First-principles data

Cu3 O8 Pb2 Sm1 Sr2 (P4/mmm) / r2SCAN / Néel temperature T_N with the 4f magnetic moments neglected 222 K / mean-field ordering temperature excluding 4f moments 384 K / Curie-Weiss temperature Θ_CW (4f moments not included) -326 K / total magnon bandwidth W_mag 454 meV / max. magnon speed 140 km s⁻¹ / minimum magnon velocity v_min 4.3 km s⁻¹
Fe2 O3 Se2 Sm2 (I4/mmm) / r2SCAN / Néel temperature T_N with the 4f magnetic moments neglected 92 K / mean-field ordering temperature excluding 4f moments 251 K / Curie-Weiss temperature Θ_CW (4f moments not included) -81 K / total magnon bandwidth W_mag 46 meV / max. magnon speed 12 km s⁻¹
B1 Ba1 Cu1 Nd1 O5 (P4bm) / r2SCAN+U (remark: Some of its fitted couplings may be false, so none of these values can be relied on) / Néel temperature T_N with the 4f magnetic moments neglected 178 K / mean-field ordering temperature excluding 4f moments 584 K / Curie-Weiss temperature Θ_CW (4f moments not included) -755 K / total magnon bandwidth W_mag 458 meV / max. magnon speed 130 km s⁻¹